monoclinic Sn₂SbTe₂Se (space group Pm)
functional: rVV10
unit cell volume: 398.3 Å³
number of atoms in the cell: 12

orthorhombic PbCdSn₂S₄ (space group Imma)
functional: GGA-PBEsol
unit-cell volume (32 atoms): 740.4 Å³
volume per atom: 23.14 Å³

triclinic NbVF₆ (space group P1̄)
functional: r²SCAN+U
volume of the unit cell: 115.8 Å³
number of formula units Z: 1

CsCl-type InPd
functional: PET-OMat-S (machine-learned potential)
unit-cell volume (2 atoms): 36.18 Å³
volume per atom: 18.09 Å³

orthorhombic Ti₂MoSi (space group Ama2)
functional: GGA-PBEsol
unit-cell volume: 234.5 Å³
number of formula units Z: 4
volume per atom: 14.66 Å³

orthorhombic Rh₃Ni₅ (space group Cmmm)
functional: GGA-PBEsol
conventional cell volume: 186.2 Å³
number of formula units Z: 2

orthorhombic WRh₂Cu (space group Fmmm)
functional: vdW-DF3-opt1
unit cell volume (16 atoms): 217.5 Å³

trigonal Ge₃Sn (space group P3m1)
functional: r²SCAN+D3(BJ)
conventional cell volume: 204.1 Å³
number of formula units Z: 2

hexagonal Mo₂VC (space group P6₃/mmc)
functional: HSE06 hybrid DFT
unit cell volume (Z = 2): 104.4 Å³
volume per atom: 13.05 Å³

monoclinic Mg₆SiGe₃ (space group Cm)
functional: GGA-PBEsol
volume of the unit cell: 782.4 Å³
number of formula units Z: 4

cubic Ta₃Ga (space group Pm3̄n)
functional: DFT-LDA
volume of the unit cell (8 atoms): 131.5 Å³

Zr3S5Te (space group P31m)
functional: rVV10
unit cell volume (9 atoms): 225.7 Å³